Q: What does r²SCAN+rVV10 give for Rb2PdI4 (P4/mmm)?
A: The effective mass of electrons is 0.66 mₑ.

Task: estimate the r²SCAN+rVV10 result for Rb2Sc2PaSe6 (C2/m, #12).
Answer: hole mass 2° off the a-axis 40 mₑ

Q: What does HSE06 give for ordered Na1.5Li0.5PdC4 (Pm, #6)?
A: The ε∞ is 4.12, the min ω_opt(Γ) is -59 cm⁻¹ and the frequency of the highest optical mode at the Γ point (LO–TO splitting included) is 2057 cm⁻¹.

Task: estimate the r2SCAN result for Rb3Hg2Cl2F5 (I4/mmm, #139).
Answer: principal component of the electric field gradient at the chlorine site 13.0 ×10²¹ V/m², Cl quadrupolar asymmetry parameter ηQ 0.00, magnitude of CQ(Cl) 25.6 MHz and highest Cl NQR frequency 12.8 MHz

Task: estimate the r²SCAN+rVV10 result for a (110)-oriented AgCd2GaSe4 surface (I-42m, #121) (outermost layer AgGaSe2, subsurface Se, from the bulk band edges).
Answer: surface ionization energy 5.79 eV

Task: estimate the r2SCAN result for Cu5Ag4 (I4/mmm, #139).
Answer: avg. Bader charge (Cu) 0.02 e and avg. Bader charge (Ag) -0.03 e

Q: What does r2SCAN give for rock-salt CsBr (Fm-3m)?
A: The transverse sound velocity vt of the polycrystalline aggregate is 1.223 km s⁻¹ and the Debye temperature from elastic constants is 111.3 K.
Experiment gives CsBr (CsCl structure, Pm-3m) a Debye temperature of 136.8 K (293 K, from elastic constants, Hill average of single-crystal constants). Experiment gives CsBr (CsCl type, Pm-3m) a transverse speed of sound of 1.413 km/s (single crystal, 286 K, Hill average of single-crystal constants, ultrasonic pulse).

Task: estimate the G0W0@HSE06 result for FeTiO3 (Cc, #9).
Answer: minimum spin-conserving direct band gap (HSE06+G0W0) 2.20 eV, CBM exchange splitting (G0W0, HSE06 starting point) 0.00 eV, G0W0 quasiparticle band gap with an HSE06 starting point 2.00 eV and splitting between majority- and minority-spin valence band edges in HSE06-based G0W0 0.00 eV